Q: What does r²SCAN give for CoPdPt in P-3m1?
A: The shear modulus of elasticity is 84 GPa and the Young's modulus is 223 GPa.